Computed values

PET-OMat-S (machine-learned potential) run on UPtIn (No. 189) (remark: doubtful: it relaxed to a cell whose proportions differ from the given one's by over 8%) finished: ΔHf = -0.47 eV atom⁻¹